Calculated properties

- rhombohedral germanium telluride, substitutional antimony on the germanium site: r2SCAN+rVV10 with HSE06 band edges (remark: further charges may be stable) charge-state transition level (0/+1) referenced to the VBM 0.72 eV, charge-state transition level (0/+1) under the CBM 0.00 eV
- Ca₂BiVO₆ [Cmc2₁], antisite bismuth on the calcium sublattice: r2SCAN with HSE06 band edges charge-state transition level (0/+1) referenced to the VBM 3.05 eV, charge-state transition level (0/+1) under the CBM 1.15 eV, charge-state transition level (-1/0) referenced to the VBM 3.80 eV, charge-state transition level (-1/0) under the CBM 0.40 eV
- Tc3Se4I [P21/c], O on I's site: HSE06 hybrid DFT (remark: further charges may be stable) charge-state transition level (-1/0) referenced to the VBM 0.67 eV, charge-state transition level (-1/0) under the CBM 0.78 eV
- Y₅ScN₆ [C2/m], substitutional magnesium on the scandium site: HSE06 hybrid DFT charge-state transition level (-1/0) referenced to the VBM 0.00 eV, charge-state transition level (-1/0) under the CBM 1.07 eV
- Janus SnSeS, substitutional nickel on the tin site: r2SCAN+rVV10 with HSE06 band edges charge-state transition level (0/+2) referenced to the VBM 0.19 eV, charge-state transition level (0/+2) under the CBM 1.44 eV, charge-state transition level (-1/0) referenced to the VBM 1.26 eV, charge-state transition level (-1/0) under the CBM 0.36 eV
- ZnSn2O5 [Cmcm], Sn on Zn's site: HSE06 hybrid DFT (remark: further charges may be stable) charge-state transition level (+1/+2) referenced to the VBM 2.65 eV, charge-state transition level (+1/+2) under the CBM 0.09 eV, charge-state transition level (0/+1) referenced to the VBM 2.72 eV, charge-state transition level (0/+1) under the CBM 0.02 eV
- a-La₂O₃, substitutional hydrogen on the oxygen site, mean over sites: r2SCAN meta-GGA (remark: the same calculation in HSE06 failed its lab check; a learned potential made the glass) charge-state transition level (0/+1) referenced to the VBM 3.43 eV, charge-state transition level (-1/0) referenced to the VBM 3.30 eV, charge-state transition level (-1/+1) referenced to the VBM 3.37 eV
- zirconium silicate [I4₁/amd], substitutional lanthanum on the zirconium site neighboring substitutional phosphorus on the silicon site: r2SCAN meta-GGA charge-state transition level (0/+1) referenced to the VBM -0.13 eV, charge-state transition level (-2/0) referenced to the VBM 4.98 eV
- YAuS₂ [R3̄m], yttrium vacancy: r2SCAN+rVV10 with HSE06 band edges (remark: further charges may be stable) charge-state transition level (-2/+1) referenced to the VBM 0.88 eV, charge-state transition level (-2/+1) under the CBM 1.88 eV, charge-state transition level (-3/-2) referenced to the VBM 1.24 eV, charge-state transition level (-3/-2) under the CBM 1.52 eV
- ordered Hf₀.₅Zr₀.₅O₂ [Pc], substitutional aluminum on the hafnium site neighboring substitutional scandium on the hafnium site, an ordered alloy: r2SCAN meta-GGA (remark: the host may rearrange around Al_Hf–Sc_Hf(+1); the host may rearrange around Al_Hf–Sc_Hf(0)) charge-state transition level (0/+1) referenced to the VBM -0.04 eV
- m-zirconium dioxide, substitutional cerium on the zirconium site: r2SCAN with HSE06 band edges (remark: further charges may be stable) charge-state transition level (-1/0) referenced to the VBM 3.77 eV, charge-state transition level (-1/0) under the CBM 1.44 eV
- Mg₂Cd₂Te₃Se [C2], tellurium vacancy, site 2a at 0 0.26 0: DD-RSH-CAM (remark: further charges may be stable) charge-state transition level (0/+2) referenced to the VBM 1.60 eV, charge-state transition level (0/+2) under the CBM 1.27 eV
- Tl₃BS₃ [P2₁/m], antisite sulfur on the boron sublattice: HSE06 hybrid DFT charge-state transition level (-1/+1) referenced to the VBM 1.01 eV, charge-state transition level (-1/+1) under the CBM 0.75 eV
- NdBi2O4Br [P4/mmm], N on O's site: r2SCAN with HSE06 band edges (remark: 4f levels left out) charge-state transition level (-1/0) referenced to the VBM 1.41 eV, charge-state transition level (-1/0) under the CBM 0.73 eV
- CoGeTe [Pbca], substitutional bromine on the tellurium site: r2SCAN with HSE06 band edges charge-state transition level (0/+1) referenced to the VBM 0.78 eV, charge-state transition level (0/+1) under the CBM 0.01 eV
- bixbyite indium(III) oxide [Ia3̄], substitutional carbon on the oxygen site neighboring substitutional hafnium on the indium site: PBE0 (remark: the host may rearrange around C_O–Hf_In(+5); C_O–Hf_In(+5) may not be converged; C_O–Hf_In(+2) has rearranged away from the named sites) charge-state transition level (+2/+5) referenced to the VBM 2.34 eV
- Ag₂CdSiSe₃S [Cm], cadmium vacancy: r2SCAN+rVV10 with HSE06 band edges (remark: further charges may be stable) charge-state transition level (-2/0) referenced to the VBM 0.31 eV, charge-state transition level (-2/0) under the CBM 1.21 eV
- BaLa2ZnO5 [I4/mcm], N on O's site, site 16l at 0.15 0.65 0.37: r2SCAN with HSE06 band edges (remark: further charges may be stable) charge-state transition level (+2/+3) referenced to the VBM 0.89 eV, charge-state transition level (+2/+3) under the CBM 3.77 eV
- wurtzite AlN [P63mc], Sc on Al's site next to Y on Al's site: HSE06 hybrid DFT charge-state transition level (0/+1) referenced to the VBM 0.11 eV, charge-state transition level (0/+1) under the CBM 5.49 eV, charge-state transition level (-1/0) referenced to the VBM 5.38 eV, charge-state transition level (-1/0) under the CBM 0.22 eV
- pseudowollastonite-type BaGeO3 [C2/c], C on O's site, site 8f at 0.11 0.31 0.75: r2SCAN with HSE06 band edges charge-state transition level (+3/+4) referenced to the VBM 0.72 eV, charge-state transition level (+3/+4) under the CBM 4.69 eV, charge-state transition level (-2/-1) referenced to the VBM 4.67 eV, charge-state transition level (-2/-1) under the CBM 0.75 eV
- chalcopyrite ZnSiAs2 [I-42d], As on Si's site: HSE06 hybrid DFT charge-state transition level (0/+1) referenced to the VBM 1.15 eV, charge-state transition level (0/+1) under the CBM 0.61 eV, charge-state transition level (-1/0) referenced to the VBM 1.54 eV, charge-state transition level (-1/0) under the CBM 0.23 eV
- 4H-SiC [P63mc], Ni on C's site, site 2a at 0 0 0.19: DD-RSH-CAM charge-state transition level (-2/-1) referenced to the VBM 3.33 eV, charge-state transition level (-2/-1) under the CBM 0.03 eV
- Tb₃CuSnS₇ [P6₃], substitutional nitrogen on the sulfur site, site 2b at 1/3 2/3 0.81: r2SCAN with HSE06 band edges (remark: further charges may be stable; 4f levels left out) charge-state transition level (-1/0) referenced to the VBM 0.79 eV, charge-state transition level (-1/0) under the CBM 1.77 eV
- langasite-type La₃Ga₅SnO₁₄, substitutional nitrogen on the oxygen site, site 6g at 0.08 0.23 0.76: DD-RSH-CAM (remark: By its imaginary polar vibration the perfect crystal would distort at 0 K, and these numbers are for the undistorted form) charge-state transition level (+2/+3) referenced to the VBM 2.20 eV, charge-state transition level (+2/+3) under the CBM 4.43 eV, charge-state transition level (-1/0) referenced to the VBM 3.68 eV, charge-state transition level (-1/0) under the CBM 2.95 eV
- Cu₂MgSiS₄ [I4̄2m], silicon vacancy: HSE06 hybrid DFT charge-state transition level (+1/+2) referenced to the VBM 0.46 eV, charge-state transition level (+1/+2) under the CBM 2.51 eV, charge-state transition level (-2/-1) referenced to the VBM 1.42 eV, charge-state transition level (-2/-1) under the CBM 1.55 eV, charge-state transition level (-3/-2) referenced to the VBM 1.96 eV, charge-state transition level (-3/-2) under the CBM 1.02 eV
- rhodium trifluoride [R3̄c], interstitial lithium atom: r2SCAN with HSE06 band edges (remark: further charges may be stable) charge-state transition level (0/+1) referenced to the VBM 2.36 eV, charge-state transition level (0/+1) under the CBM 0.78 eV
- alpha-Al₄SiC₄, substitutional boron on the carbon site, site 2b at 1/3 2/3 0.21: r2SCAN with HSE06 band edges (remark: further charges may be stable) charge-state transition level (-1/0) referenced to the VBM 0.37 eV, charge-state transition level (-1/0) under the CBM 1.57 eV
- double perovskite Sr₂InNbO₆ [P2₁/c], substitutional fluorine on the oxygen site, site 4e at 0.26 0.73 0.46: r2SCAN with HSE06 band edges (remark: further charges may be stable) charge-state transition level (0/+1) referenced to the VBM 4.25 eV, charge-state transition level (0/+1) under the CBM 1.03 eV
- chalcopyrite In₀.₅Ga₀.₅As, substitutional tin on the indium site: r2SCAN+rVV10 with HSE06 band edges (remark: further charges may be stable) charge-state transition level (0/+1) referenced to the VBM 0.86 eV, charge-state transition level (0/+1) under the CBM 0.00 eV
- cubic scandia [Ia3̄], substitutional nitrogen on the oxygen site neighboring the oxygen vacancy: r2SCAN meta-GGA charge-state transition level (+2/+4) referenced to the VBM 0.66 eV, charge-state transition level (+1/+2) referenced to the VBM 0.90 eV, charge-state transition level (0/+1) referenced to the VBM 3.09 eV, charge-state transition level (-1/0) referenced to the VBM 3.81 eV
- LaBiO4 [C2/c], interstitial O: HSE06 hybrid DFT charge-state transition level (-1/0) referenced to the VBM 2.38 eV, charge-state transition level (-1/0) under the CBM 0.07 eV
- Al₂Si₂O₇ [C2/c], substitutional magnesium on the aluminum site: DD-RSH-CAM (remark: further charges may be stable) charge-state transition level (-1/0) referenced to the VBM 3.26 eV, charge-state transition level (-1/0) under the CBM 6.43 eV